Simulation summary

KCr₃S₅ (C2/m) | r²SCAN | net magnetization: 0.00 Bohr magnetons per atom
Fe₆SiN₂ (P3̄1m), pressurized to 15 GPa | vdW-DF-cx | net magnetization: 0.82 Bohr magnetons per atom
Na2Sn3S4 (R-3m) | r2SCAN+rVV10 | net magnetization: 0.00 Bohr magnetons per atom
Hf₃Fe (P4/mmm) | LDA+SOC | net magnetization: 0.06 Bohr magnetons per atom
Pt₂GeTe (Pmc2₁) | r2SCAN+rVV10 | net magnetization: 0.00 Bohr magnetons per atom
NiSc₇Cl₁₂ (R3̄) | r²SCAN | net magnetization: 0.05 Bohr magnetons per atom
Mn₅O₉F (P1) | r2SCAN+U+rVV10 | net magnetization: 1.07 Bohr magnetons per atom
ZrFe₆Ga₆ (Immm) | r²SCAN | net magnetization: 1.07 Bohr magnetons per atom
Ti₄BiSb (Cmmm) | r²SCAN | net magnetization: 0.27 Bohr magnetons per atom
ordered Zr₀.₅Ti₀.₅Ga (Pmmm) | r²SCAN | net magnetization: 0.00 Bohr magnetons per atom
Zn₂Ga₂S₅ (P1) | r²SCAN | net magnetization: 0.00 Bohr magnetons per atom
LiCdGa (Pnma) | r²SCAN | net magnetization: 0.00 Bohr magnetons per atom